Formula & Symmetry & System & Method & Remark & ΔE$_f$ [eV per atom] & experimental value \\
\hline
Tl3IBr2 & P-3m1 & - & r²SCAN+rVV10 & - & -0.85 & - \\
orthorhombic ScRuP & Pnma & - & r2SCAN & - & -1.23 & - \\
Ba3MnTa2O9 & P-3m1 & - & r²SCAN+U & - & -3.26 & - \\
monoclinic WMo$_2$IrO$_8$ & P2/m & - & LDA & doubtful: it includes the strain energy of another functional's geometry & -2.03 & - \\
orthorhombic BaY$_3$Ru & Pmma & - & r2SCAN & - & -0.18 & - \\
Ta4VFe3 & Pmmm & - & r2SCAN & - & -0.03 & - \\
GePb3SiC4Sn & P1 & - & r2SCAN & - & 0.87 & - \\
hexagonal DyCuPb & P6$_3$mc & - & r2SCAN & - & -0.52 & - \\
H-phase Ti$_2$AlN & - & - & r2SCAN & - & -1.29 & - \\
trigonal ordered PbHg$_{0.5}$Zn$_{1.5}$Te$_3$ & P3m1 & - & PBEsol & - & -0.23 & - \\
trigonal TaMo$_2$Si$_3$C$_6$ & P3m1 & - & r2SCAN & - & 0.10 & - \\
monoclinic CaAu$_6$ & C2/c & - & r2SCAN & - & -0.39 & - \\
monoclinic KAc$_2$TaO$_6$ & C2/m & - & r2SCAN & - & -3.33 & - \\
monoclinic ordered Cs$_{0.4}$Li$_{0.6}$H & C2/m & - & r²SCAN+D4 & doubtful: it includes the strain energy of another functional's geometry & -0.36 & - \\
orthorhombic La$_2$PdPtGe$_4$ & Amm2 & superlattice, 1/1 stacking & mBEEF & doubtful: it includes the strain energy of another functional's geometry & -1.00 & - \\
tetragonal Mn$_2$Fe$_3$Zn & P4/mmm & - & r2SCAN & - & 0.09 & - \\
orthorhombic Cu$_3$SiO$_3$ & Pmma & - & r2SCAN & - & -1.31 & - \\
shandite Co$_3$Sn$_2$S$_2$ & - & - & r2SCAN & - & -0.28 & - \\
CdHfPd2 & Fm-3m & - & RPA@r²SCAN & - & -0.62 & - \\
orthorhombic thallium tetrathiophosphate & Pnma & - & PBE+D3 & D3 may have made this false & -0.46 & - \\
NpH3 & P-3m1 & - & PBEsol & - & -0.16 & - \\
cubic yttrium disilicate & Fd-3m & - & r2SCAN & - & -3.36 & - \\
tetragonal TmZrSb & I4/mmm & - & r2SCAN & - & -0.90 & - \\
rhombohedral ordered In$_{0.2}$Al$_{0.8}$Sb$_{0.8}$As$_{0.2}$ & R3m & - & LDA & - & -0.15 & - \\
ZrTi5AlSb2 & Amm2 & - & PET-OMAD-S (machine-learned potential) & - & -0.41 & - \\
Tl2Al2P2SbAs & Pmm2 & 1 + 1 superlattice & r2SCAN & - & -0.14 & - \\
Zr2Pt6B & Fm-3m & - & r2SCAN & - & -0.80 & - \\
monoclinic Ca$_2$PdSnO$_6$ & P2$_1$/c & - & r2SCAN & - & -2.06 & - \\
monoclinic Li$_2$Pb$_2$Se$_3$ & C2/m & - & LDA & - & -0.81 & - \\
Ba3AlN3 & P63/m & - & r2SCAN & - & -0.87 & - \\
alpha-ThSi2-type lanthanum disilicide & I4$_1$/amd & - & r²SCAN+D3 & - & -0.73 & formation enthalpy -44.4 kcal/mol (298 K) \\
monoclinic SrCa$_6$Pd$_3$O$_{12}$ & P2/c & - & r2SCAN & - & -2.28 & - \\